Crystal & Method & Valence band lineup (Al$_{0.5625}$Ga$_{0.4375}$As measured from Si$_{0.0625}$Ge$_{0.875}$Sn$_{0.0625}$) [eV] & Calculated E$_{g}$(Al$_{0.5625}$Ga$_{0.4375}$As) [eV] & Calculated E$_{g}$(Si$_{0.0625}$Ge$_{0.875}$Sn$_{0.0625}$) [eV] \\
\hline
Al$_{x}$Ga$_{1-x}$As (x = 0.5625)/Si$_{0.0625}$Ge$_{0.875}$Sn$_{0.0625}$ heterojunction (substrate: Ge(110)) & HSE06 with spin–orbit coupling & -1.017 & 1.941 & 0.595 \\